Calculated properties

crystal & symmetry & method & result \\
\hline
cubic NaAg2BiF6 & No. 225 & r2SCAN+rVV10 & E_form -1.9 eV atom⁻¹ \\
Zr5Sn2Si & Cmcm & r2SCAN meta-GGA & magnetic moment 0.0 μB/atom \\
tetragonal K4AgBr5 & No. 87 & r2SCAN+rVV10 & E_form -1.6 eV atom⁻¹ \\
orthorhombic TaVP & No. 62 & GGA-PBEsol & volumetric mass density 10.72 g cm⁻³; DOS at the Fermi level 0.63 per eV per atom \\